First-principles data

CS₂ (space group #136) by DD-RSH-CAM → theoretical minimum direct band gap 5.168 eV
ZrKCs₂OBr₅ (space group #107) by HSE06 → theoretical minimum direct band gap 4.098 eV